Simulation summary

cubic Rb2LuInI6 (space group Fm-3m) | r2SCAN+D4 | conduction-band effective mass 0.36 m0
orthorhombic K2CoTe2 (space group Ibam), spins alternating (010) planes | GGA-PBEsol | atomic volume 33 Å³/atom
monoclinic ordered Mg0.5Hg0.5O (space group C2/c) | r²SCAN | modulus of elasticity in shear 43.5 GPa | Young's modulus (Y) 114 GPa | Poisson's ratio 0.32 | density 8.19 g/cc | modulus of hydrostatic compression 97.8 GPa | universal anisotropy index A^U 3.2
tetragonal Zr4AgZn3 (space group P4/mmm) | r²SCAN | unscreened Drude plasma energy 3.09 eV | smallest principal value of unscreened ħω_p 2.97 eV | lowest-energy plasmon 14.16 eV | solar absorptivity of the opaque material 45 % | T_vis of a 10 nm film 23 % | spectral width of the indefinite-permittivity range 0.00 eV
rhombohedral MgCdZn5Se7 (space group R3m) | HSE | lowest zone-center optical phonon frequency (negative if imaginary) 24.67 cm^-1
Na3Tl5 (space group I4/mmm) | r²SCAN | worst-axis resistivity scaling figure of merit ρ0 × λ 17.8 ×10⁻¹⁶ Ω m²
Y4MgZn (space group P4/mmm) | HSE | bulk modulus 47 GPa
tetragonal AgAlGeSe4 (space group I-4) | r2SCAN+rVV10 | computed E_gap 1.8 eV [expt.: AgAlGeSe4 (phase not stated): optical gap 2.02 eV (298 K)]
monoclinic Rb2KCrBr6 (space group P2_1/c) | r2SCAN+U+rVV10 | absolute value of eQV_zz/h at the potassium nucleus 0.425 MHz | maximum potassium nuclear quadrupole resonance (NQR) frequency 0.234 MHz | EFG Vzz (Cr) 0.30 ×10²¹ V/m² | electric field gradient asymmetry η at the chromium nucleus 0.49 | absolute value of eQV_zz/h at the chromium nucleus 1.07 MHz | maximum chromium nuclear quadrupole resonance (NQR) frequency 0.557 MHz
orthorhombic phosphenic fluoride (space group P2_12_12_1) | r2SCAN+rVV10 | C44 15.1 GPa | C55 26.5 GPa | C66 22.6 GPa
hexagonal Ti6Si2B (space group P-62m) | r²SCAN | ħω_p (r²SCAN) 2.99 eV | r2SCAN resistivity of a square wire of width 8 nm at 300 K 18.7 μΩ cm | r2SCAN electron-phonon resistivity at 77 K in the Ziman approximation 2.30 μΩ cm | Drude relaxation time at 300 K (r2SCAN) 19.6 fs | r2SCAN phonon-limited TCR at 300 K 0.415 % per K | ratio of the largest to the smallest principal resistivity 4.97
rhombohedral NiPdF6 (space group R-3) | r2SCAN+U | Curie temp. 12 K | magnetic transition temperature (MFA) 14 K | Curie–Weiss θ 14 K | energy span of the magnon dispersion 6.8 meV | quadratic spin-wave dispersion coefficient 23 meV Å² | exchange stiffness A 0.20 pJ/m [expt.: Curie temperature 6 K, Curie-Weiss temperature 4 K (LiSbF6 type)]